Computed values

L12 YAl<sub>3</sub>; r2SCAN; mean Bader charge (Y): 1.26 e; mean Bader charge (Al): -0.42 e
Ag<sub>4</sub>Sn<sub>3</sub>Te<sub>8</sub> (space group R-3m, rhombohedral); r²SCAN+rVV10; mean Bader charge (Ag): 0.18 e; mean Bader charge (Sn): 0.88 e; mean Bader charge (Te): -0.42 e
YSc2N (space group R-3m); r2SCAN; mean Bader charge (Y): -0.38 e; mean Bader charge (Sc): 1.27 e; mean Bader charge (N): -2.08 e
BaMnSe<sub>3</sub> (space group P2<sub>1</sub>/m, monoclinic); r²SCAN+rVV10; mean Bader charge (Ba): 1.48 e; mean Bader charge (Mn): 1.05 e; mean Bader charge (Se): -0.84 e
HoWO<sub>4</sub>Cl (space group C2/m, monoclinic); r2SCAN; mean Bader charge (Ho): 2.28 e; mean Bader charge (W): 3.00 e; mean Bader charge (O): -1.13 e; mean Bader charge (Cl): -0.74 e
PdTcF<sub>6</sub> (space group R-3, rhombohedral); r2SCAN; mean Bader charge (Pd): 1.38 e; mean Bader charge (Tc): 2.45 e; mean Bader charge (F): -0.64 e
Y<sub>6</sub>SiAs<sub>2</sub>Se<sub>3</sub> (space group C2/m, monoclinic); r2SCAN; mean Bader charge (Y): 1.77 e; mean Bader charge (Si): -2.17 e; mean Bader charge (As): -1.94 e; mean Bader charge (Se): -1.52 e
Ca<sub>7</sub>Al<sub>13</sub> (space group P-3m1, trigonal); r2SCAN; mean Bader charge (Ca): 1.28 e; mean Bader charge (Al): -0.69 e
Sc<sub>3</sub>Ni<sub>11</sub>Ge<sub>4</sub> (space group P6<sub>3</sub>/mmc, hexagonal); r2SCAN; mean Bader charge (Sc): 1.58 e; mean Bader charge (Ni): -0.35 e; mean Bader charge (Ge): -0.24 e
Sc<sub>4</sub>PdCu<sub>2</sub>Ag (space group R-3m, rhombohedral); r2SCAN; mean Bader charge (Sc): 1.54 e; mean Bader charge (Pd): -1.98 e; mean Bader charge (Cu): -1.31 e; mean Bader charge (Ag): -1.56 e
La<sub>4</sub>FeOS<sub>6</sub> (space group P6<sub>3</sub>mc, hexagonal); r2SCAN; mean Bader charge (La): 1.96 e; mean Bader charge (Fe): 1.06 e; mean Bader charge (O): -1.36 e; mean Bader charge (S): -1.26 e
Hf<sub>6</sub>Rh<sub>5</sub>Ir (space group Immm, orthorhombic); r2SCAN; mean Bader charge (Hf): 1.64 e; mean Bader charge (Rh): -1.54 e; mean Bader charge (Ir): -2.14 e
Zr<sub>3</sub>Ni (space group Cmcm, orthorhombic); r2SCAN; mean Bader charge (Zr): 0.61 e; mean Bader charge (Ni): -1.84 e
La2Fe5Si4 (space group Fmmm); r2SCAN; mean Bader charge (La): 1.47 e; mean Bader charge (Fe): -0.15 e; mean Bader charge (Si): -0.54 e
Ca<sub>4</sub>PdGa (space group C2/c, monoclinic); r2SCAN; mean Bader charge (Ca): 1.21 e; mean Bader charge (Pd): -2.09 e; mean Bader charge (Ga): -2.77 e
NaTeI<sub>4</sub> (space group I-4m2, tetragonal); r²SCAN+rVV10; mean Bader charge (Na): 0.85 e; mean Bader charge (Te): 0.60 e; mean Bader charge (I): -0.36 e
CaIrO3-type NaNiF<sub>3</sub>; r²SCAN+U; mean Bader charge (Na): 0.91 e; mean Bader charge (Ni): 1.48 e; mean Bader charge (F): -0.79 e
Fe(NH3)2C2O4 (space group C2/c); r²SCAN+U+rVV10; mean Bader charge (Fe): 1.49 e; mean Bader charge (C): 1.73 e; mean Bader charge (O): -1.27 e; mean Bader charge (N): -1.22 e; mean Bader charge (H): 0.43 e
Fe<sub>3</sub>InGe<sub>2</sub> (space group P6/mmm, hexagonal); r2SCAN; mean Bader charge (Fe): 0.08 e; mean Bader charge (In): 0.26 e; mean Bader charge (Ge): -0.25 e
Sr2NiIr3Sn4 (space group P-4m2); r2SCAN; mean Bader charge (Sr): 1.43 e; mean Bader charge (Ni): -0.30 e; mean Bader charge (Ir): -1.39 e; mean Bader charge (Sn): 0.40 e
luzonite-type In<sub>3</sub>GaAs<sub>4</sub> (space group P-43m, cubic); r²SCAN+rVV10; mean Bader charge (In): 0.83 e; mean Bader charge (Ga): 0.78 e; mean Bader charge (As): -0.82 e
KSnS<sub>3</sub> (space group P-1, triclinic); r²SCAN+rVV10; mean Bader charge (K): 0.84 e; mean Bader charge (Sn): 1.64 e; mean Bader charge (S): -0.83 e
La<sub>5</sub>Ga<sub>2</sub>Te (space group I4/mcm, tetragonal); r2SCAN; mean Bader charge (La): 1.00 e; mean Bader charge (Ga): -1.74 e; mean Bader charge (Te): -1.53 e
ThNi<sub>2</sub>Zn (space group R-3m, rhombohedral); r2SCAN; mean Bader charge (Th): 1.57 e; mean Bader charge (Ni): -0.75 e; mean Bader charge (Zn): -0.07 e
C<sub>11</sub>H<sub>9</sub>ClN<sub>4</sub>OS<sub>2</sub> (space group P-1, triclinic); r²SCAN+rVV10; mean Bader charge (C): 0.26 e; mean Bader charge (H): 0.15 e; mean Bader charge (O): -1.24 e; mean Bader charge (N): -0.80 e; mean Bader charge (S): 0.28 e; mean Bader charge (Cl): -0.26 e
La<sub>2</sub>ScTiO<sub>6</sub> (space group P2<sub>1</sub>/c, monoclinic); r²SCAN+U; mean Bader charge (La): 2.12 e; mean Bader charge (Sc): 2.06 e; mean Bader charge (Ti): 2.06 e; mean Bader charge (O): -1.39 e
Nd<sub>2</sub>GeCl<sub>2</sub> (space group P-3m1, trigonal); r²SCAN+rVV10; mean Bader charge (Nd): 1.74 e; mean Bader charge (Ge): -1.89 e; mean Bader charge (Cl): -0.79 e
Ba<sub>3</sub>Ag<sub>3</sub>Sn (space group C2/m, monoclinic); r2SCAN; mean Bader charge (Ba): 1.19 e; mean Bader charge (Ag): -0.88 e; mean Bader charge (Sn): -0.95 e
LiNiGaF<sub>6</sub> (space group P4<sub>2</sub>nm, tetragonal); r²SCAN+U; mean Bader charge (Li): 0.92 e; mean Bader charge (Ni): 1.52 e; mean Bader charge (Ga): 2.21 e; mean Bader charge (F): -0.77 e
LaNi<sub>2</sub>Al (space group Pmmn, orthorhombic); r2SCAN; mean Bader charge (La): 1.37 e; mean Bader charge (Ni): -1.38 e; mean Bader charge (Al): 1.39 e
ZnGe14Si17 (space group Pm); r2SCAN; mean Bader charge (Zn): 0.15 e; mean Bader charge (Ge): -0.20 e; mean Bader charge (Si): 0.16 e
ScMg<sub>5</sub>Cu<sub>6</sub> (space group Cmmm, orthorhombic); r2SCAN; mean Bader charge (Sc): 1.49 e; mean Bader charge (Mg): 1.55 e; mean Bader charge (Cu): -1.54 e